Simulation summary

| formula | space group | system | theory | remark | result |
|---|---|---|---|---|---|
| MgSe2O5 | Pbcn | - | DFT (r2SCAN) | - | incompressibility 64 GPa |
| GdZrSb | I4/mmm | 155Gd Mössbauer spectrum | r2SCAN+rVV10 | - | Gd isomer shift relative to the SmPd3 source 0.53 mm/s; signed quadrupole coupling constant (QCC) of Gd -3.24 mm/s; principal component of the electric field gradient at the gadolinium site -7.35 ×10²¹ V/m²; EFG asymmetry parameter η at the Gd site 0.00 |
| MoSb2O6 | P-1 | holes | HSE06 + SOC | - | S (600 K, doping 1e+18 cm⁻³) 695 μV K⁻¹; S (600 K, doping 1e+19 cm⁻³) 497 μV K⁻¹; S (600 K, doping 1e+20 cm⁻³) 299 μV K⁻¹; S (600 K, doping 1e+21 cm⁻³) 109 μV K⁻¹ |
| amorphous HfO2-SiO2-Al2O3 (molar ratio 49.2:39.1:11.7) | - | - | r2SCAN+rVV10 | a learned potential made the glass; this method failed its lab check; its conductivities tend to be low | Allen–Feldman κ at 600 K 0.846 W m⁻¹ K⁻¹ |